{"compound": "Si12BC11", "space_group": "P3m1", "system": "spin-orbit: if heavy", "method": "DFT-r2SCAN", "minimum over directions of the phonon-limited resistivity ρ at 300 K (r2SCAN, with SOC correction if any) [μΩ-cm]": 73.84, "r2SCAN electrical resistivity anisotropy ratio (max/min, including any SOC correction)": 12.83, "phonon-limited resistivity at 77 K from the Ziman formula (r2SCAN, including any spin-orbit correction) [μΩ-cm]": 6.39, "temperature coefficient of the phonon-limited resistivity at 300 K [% per K]": 0.510, "Drude relaxation time at 300 K (r2SCAN, with any spin-orbit correction) [fs]": 9.9, "unscreened plasma frequency (r2SCAN, spin-orbit corrected where applicable) [eV]": 2.15}